Calculated properties

DFT-r2SCAN run on G-phase Nb6Co16Ge7 finished: total spin moment = 0.00 μB/formula unit
DFT (LDA) run on Cs2AgCoF6 (space group Fm-3m) (remark: other calculations of this phase find no net moment) finished: total spin moment = 2.90 μB/formula unit
vdW-DF-cx run on LaFeIrGa2 (space group I-4m2) (remark: another spin order may be lower) finished: total spin moment = 2.19 μB/formula unit
r2SCAN+rVV10 run on Sr2CuNiO3Se (space group P4/nmm) (remark: another spin order may be lower) finished: total spin moment = 1.22 μB/formula unit
DFT-HSE06 run on GdYO3 (space group P3m1) (remark: other calculations of this phase find no net moment) finished: total spin moment = 7.0 μB/formula unit
DFT-r2SCAN run on LiSrAlAs2 (space group Pmc2_1) finished: total spin moment = 0.00 μB/formula unit
revPBE run on NaTiNI (space group R3m) (remark: another spin order may be lower) finished: total spin moment = 0.98 μB/formula unit
r2SCAN+rVV10 run on SnTe (space group Cmcm) finished: total spin moment = 0.00 μB/formula unit
DFT (LDA) run on CrCoPt2 (space group I4/mmm) (remark: not the ground state) finished: total spin moment = 2.75 μB/formula unit
r2SCAN+U+rVV10 run on Ni2MnCl6 (space group P-3m1) (remark: the magnetic order is undecided) finished: total spin moment = 0.00 μB/formula unit
HSE06+D3 run on LaBiS3 (space group Pnma) finished: total spin moment = 0.00 μB/formula unit
DFT-HSE06 run on NiPt3Co4 (space group C222) (remark: doubtful: the cell isn't fully relaxed; another spin order may be lower) finished: total spin moment = 10.32 μB/formula unit